Compound; Symmetry; Case; Functional; Result
tetragonal CuBaSeF; P4/nmm, tetragonal; nickel replacing copper (NiCu); HSE06; "transition level above valence band (+1/0) 0.41 eV; transition level below conduction band (+1/0) 2.13 eV; transition level above valence band (0/-1) 1.98 eV; transition level below conduction band (0/-1) 0.57 eV"
rhombohedral TlPF6; R-3, rhombohedral; -; HSE06; formation energy -2.65 eV/atom
orthorhombic SnAuSb2; Cmmm, orthorhombic; -; HISS; "density of states within about 0.2 eV of the Fermi level 0.395 states/eV per atom; mean Fermi velocity 10.23 10⁵ m/s"
rhombohedral VRbFr2F6; R-3m, rhombohedral; -; r2SCAN+U; formation energy -3.15 eV/atom
tetragonal Ga2CaSe4; I422, tetragonal; nickel replacing gallium (NiGa); r2SCAN+rVV10 with HSE06 band edges; "zero phonon line (electron capture at charge 0) 1.68 eV; relaxation energy (electron capture at charge 0) 0.51 eV; mean phonon energy (electron capture at charge 0) 15 meV; lower bound on the Huang Rhys factor (electron capture at charge 0) 33.2; classical barrier to nonradiative capture (electron capture at charge 0) 0.67 eV; emission peak if radiative (electron capture at charge 0) 1.17 eV"
monoclinic Ti8C2N3; C2/m, monoclinic; -; r2SCAN; "absorption of a small sphere in water (400 to 700 nm) 16 μm²/μm³; absorption of a small sphere in water (700 to 1350 nm) 5.4 μm²/μm³"
orthorhombic In2O3; Pbcn, orthorhombic; +1.5% biaxial strain in the (001) plane; r2SCAN; static dielectric constant 14.3
monoclinic Nb2AgO6; P21/c, monoclinic; -; HSE06; sizes of the largest moments within atomic spheres (Ag) 0.51 μB
tetragonal MgAs2O4; P42/mbc, tetragonal; -; r2SCAN; "rms displacement along one axis at 0 K (Mg) 0.050 Å; rms displacement along one axis at 0 K (As) 0.040 Å; rms displacement along one axis at 0 K (O) 0.059 Å"
cubic CrMo; Pm-3m, cubic; -; r2SCAN; "plasma frequency 6.48 eV; rms Fermi velocity 6.79 ×10⁵ m/s; resistivity times mean free path 8.39 ×10⁻¹⁶ Ω m²; spin polarisation of current -24 %"
R-3m Bi2GeTe4(0001) on I-42d CuAlTe2(110); -; -; r2SCAN+rVV10; "work of separation 0.158 J/m²; shortest distance across 3.07 Å; interface dipole -0.372 eV"
orthorhombic TaAgS3; Cmcm, orthorhombic; -; HSE06+SOC; "undoped conductivity over relaxation time (c, 300 K) 0.00072 ×10¹⁸ per Ω m s; undoped conductivity over relaxation time (c, 600 K) 0.10 ×10¹⁸ per Ω m s; undoped conductivity over relaxation time (c, 900 K) 0.67 ×10¹⁸ per Ω m s"